{"formula": "rhombohedral uranium monobismuthide", "sg": "R-3m", "xc": "PBEsol", "ωp for majority-spin electrons [eV]": 0.90, "majority-spin electronic density of states N_↑(EF) [per eV per atom]": 1.35, "electron-phonon coupling strength in the majority-spin channel": 0.057, "transport e-ph coupling strength of majority-spin electrons": 0.068, "ħω_p (minority spin) [eV]": 2.0, "N(EF) for minority spin [per eV per atom]": 0.17}
{"formula": "trigonal NTaTi", "sg": "P3m1", "xc": "PBEsol + spin-orbit coupling", "plasma frequency [eV]": 3.0, "vF,rms [×10⁶ m/s]": 0.41, "ω_log [meV]": 25, "root-mean-square phonon energy ħω_2 weighted by electron–phonon coupling [meV]": 38, "Eliashberg function moment 2∫ω α²F(ω) dω [meV²]": 290, "energy below which phonons contribute 50% of the EPC constant λ [meV]": 23}
{"formula": "rhombohedral As3Sn4", "sg": "R-3m", "xc": "PBEsol + spin-orbit coupling", "plasma frequency [eV]": 5.4, "vF,rms [×10⁶ m/s]": 0.94, "spin-summed Fermi-level DOS [per eV per atom]": 0.31, "electron–phonon mass-enhancement parameter λ": 0.46, "transport electron-phonon coupling constant": 0.46, "phonon energy at which the cumulative transport electron-phonon coupling reaches half its total [meV]": 14}
{"formula": "orthorhombic NbSn2", "sg": "Fddd", "xc": "r2SCAN", "plasma energy ħω_p along a [eV]": 3.2, "ωp (E ∥ b) [eV]": 3.6, "ħω_p,c [eV]": 2.9}